Calculated properties

formula; space group; theory; mean static permittivity; mean polar phonon [meV]; mean phonon [meV]
ordered In0.75Al0.25N; Cm; r2SCAN; 11.6; 77; 47
Ca2GeO4; Pnma; r2SCAN; 7.8; 66; 44
TiRhBi; F-43m; r2SCAN; 28.9; 31; 20